r²SCAN+rVV10 predicts that monolayer TiS3 on Ru(11-20) (remark: the sheet didn't stay whole) has a work of separation without relaxation of 5.09 J/m^2, a monolayer–substrate separation of 1.68 angstrom, a work function Φ of the contact of 4.46 eV and a vacuum-level shift ΔE_vac upon sheet adsorption of 0.413 eV.
r²SCAN predicts that In₂MnHgF₆ in Fm3̄m has an E_f of -2.0 eV per atom.
r²SCAN+rVV10 predicts that PbS in Pnma has an E_f of -0.7 eV per atom. Experiment gives PbS (Fm-3m) a formation enthalpy of -100.4 kJ/mol (298 K).
Slack's formula on r²SCAN's elastic constants predicts that zincblende BP in F4̄3m has a lattice thermal conductivity estimated with the Slack equation at 300 K of 429.69 W/m·K. Measurements on BP (F-43m) find a thermal conductivity of 500 W/(m K) (cubic, 298 K).
r²SCAN predicts that LaRhPdSn₂ in P4/nmm has an unscreened Drude ħω_p of 4.06 eV, a lowest bare plasma energy over all polarisations of 3.14 eV, a lowest plasmon energy of 12.59 eV, a negative of the ratio of the real to the imaginary part of the permittivity at 633 nm of 0.24, a fraction of incident sunlight absorbed by an opaque specimen of 44 % and a visible transmittance T_vis at a film thickness of 10 nm of 33 %.
r²SCAN+rVV10 predicts that Zr₂Te₃ in C2/m has a shortest Zr–Te bond length of 2.87 angstrom.
EAM (force field) gives AlAu₃ in Pm3̄m a frequency of the lowest Γ-point optical mode (negative values denote imaginary frequencies) of 75.16 1/cm.
r²SCAN+rVV10 predicts that magnesium(0001) (P6₃/mmc)/polonium(100) (Pm3̄m) has an interfacial work of separation of 1.08 J/m^2, a shortest nearest-neighbour distance across the interface of 2.93 angstrom and a CPD of -0.755 eV.
r²SCAN+rVV10 gives BaAsSe₃ in P2₁/c (absolute temperature 300 K) an upper cut-off frequency enclosing 50% of the integrated spectral thermal conductivity κ(ω) for 100 nm grains of 26 1/cm and an upper cut-off frequency enclosing 90% of the integrated spectral thermal conductivity κ(ω) for 100 nm grains of 79 1/cm.
r²SCAN predicts that Mn₂Ni₄Zn₃ in P3̄m1 has a m(Mn) of 3.62 Bohr magnetons.
r²SCAN+rVV10 with HSE06 band edges gives interstitial F in SbOF3 in P-1 (in equilibrium with the phases into which the crystal would decompose) a formation energy for EF in the middle of the band gap of 2.07 eV.
r²SCAN gives Sr₄MgFe₂O₆S₂ in P4̄m2 a Neel temperature of 463 K, a magnetic transition temperature (MFA) of 1070 K, a paramagnetic Curie temperature θp of -1080 K, a magnon band width of 116 meV and a highest magnon speed of 48 km s⁻¹.
HSE06 gives the Na₂S₂O₇ (100) surface in P1̄ (a half-occupied layer of O termination above a half-occupied layer of O and O, from the bulk band edges) a valence band maximum below the vacuum level of 9.6 eV.
r²SCAN+D3(BJ) predicts that YInSc₂Al₂N₆ in Cm (under +4.5% shear between [001] and [010]) has an orientationally averaged electronic relative permittivity εr,∞ of 7.564 and a long-wavelength refractive index n∞ averaged over polarisation directions of 2.750.
r²SCAN predicts that La2ZnIn2 in C2/m has a rigidity modulus of 31.4 GPa, an elastic modulus (E) of 78.8 GPa, a Poisson coefficient of 0.26, a ρ of 6.72 g/cm^3, a hydrostatic bulk modulus of 53.6 GPa and a universal anisotropy index A^U of 0.34.
r²SCAN+U gives AgCu₄(PO₄)₃ in C2/c an E_f of -1.7 eV per atom.
r²SCAN predicts that Au₂Zn₂Bi in I4/mmm has a V/N of 20 Å^3/atom.
r²SCAN predicts that FeCoIrAl in F4̄3m has an aluminum 3p occupation number per atom of 2.6 and an Al 3p-band center vs. EF (occupied states) of -4.36 eV.
HSE06 + SOC gives hole transport in Cu(NH₃)₂Br in C2/c a Seebeck coefficient (1e+18 cm⁻³ doping, 900 K) of 710 μV/K, a Seebeck coefficient (1e+19 cm⁻³ doping, 900 K) of 512 μV/K, a Seebeck coefficient (1e+20 cm⁻³ doping, 900 K) of 314 μV/K and a Seebeck coefficient (1e+21 cm⁻³ doping, 900 K) of 124 μV/K.
r²SCAN with HSE06 band edges gives a Zn interstitial (Znᵢ) in ZnRh₂Se₄ in Fd3̄m (remark: further charges may be stable) a no-phonon line energy for hole trapping by the defect in charge state +1 of 0.67 eV and a reorganisation energy λ for hole capture by a centre of charge +1 of 0.43 eV.
AM05 predicts that the MnAu₈Cu₂ (110) surface in C2/m (7.7 Å thick film) has a N(E) within ~0.2 eV of EF of 0.360 states/eV per atom, a degree of spin polarisation around EF of -12.23 % and a maximum local spin moment of 4.078 Bohr magnetons.
PBEsol+DMFT at 600 K with a fixed double counting gives Pm2RuGa3 in P63/mmc (remark: 4f levels left out) a smaller of the magnetic-ion shares of the valence and conduction band edge states in DMFT, taken as 0 when no gap exists or a wide band sets it of 0.00 %.
optB86b-vdW predicts that InCu5Sn2 in Amm2 (remark: doubtful: it includes the strain energy of another functional's geometry) has an E_f of 0.1 eV per atom.
PBEsol predicts that Mg3Ti2 in R-3m (on the lattice of Mg3Hf2) has a frequency of the lowest Γ-point optical mode (negative values denote imaginary frequencies) of 61.87 1/cm.
r²SCAN+rVV10 predicts that the (100) surface of sulvanite-type Cu3VTe4 in P-43m (remark: may be polar) has an E_surf of 0.7 J/m^2.
HSE06 gives TaRuAl in Imma a calculated energy gap of 0.0 eV.
r²SCAN gives the Ta₂Si (100) surface in Pnma (16.8 Å thick film) an E_surf of 3.4 J/m^2.
r²SCAN+U gives Bi₅MnFe₄O₁₅ in P1 a mean Bi Bader volume of 17.8 Å3, a mean Mn Bader volume of 7.8 Å3, a mean Fe Bader volume of 7.7 Å3 and a mean O Bader volume of 12.4 Å3.
PBEsol predicts that AgBiP₂S₆ in P1̄ has an E_f of -0.3 eV per atom.
r²SCAN gives BeCdSi₂As₄ in I4̄ (remark: signs depend on the cell's orientation) a piezoelectric modulus d14 of 1.3 pC/N, a piezoelectric modulus d15 of -0.2 pC/N, a piezoelectric modulus d31 of 0.4 pC/N and a piezoelectric modulus d36 of 2.5 pC/N.
r²SCAN with hybrid band edges gives the a-Si₂Tb₂O₇/tungsten diselenide monolayer insulator-semiconductor interface (remark: a learned potential made the glass; this method failed its lab check; 4f levels left out) a ΔEc (Si₂Tb₂O₇ relative to WSe₂) of 2.011 eV and a ΔEv (WSe₂ relative to Si₂Tb₂O₇) of 3.469 eV.
r²SCAN+rVV10 predicts that CrP₂Se₆ in R3 (absolute temperature 600 K) has a median heat-carrier speed in the least thermally conductive direction of 1.2 km s⁻¹ and a median lifetime of the phonons responsible for heat conduction along the hardest heat-flow direction of 18 ps.